r2SCAN meta-GGA predicts that orthorhombic Ca₃Zn₂In in No. 65 has an imaginary dielectric function ε2 (interband only) at 0.5 eV of 43, an imaginary dielectric function ε2 (interband only) at 0.75 eV of 19, an imaginary dielectric function ε2 (interband only) at 1 eV of 12, an imaginary dielectric function ε2 (interband only) at 1.25 eV of 7.5, an imaginary dielectric function ε2 (interband only) at 1.5 eV of 7.7 and an imaginary dielectric function ε2 (interband only) at 2 eV of 11.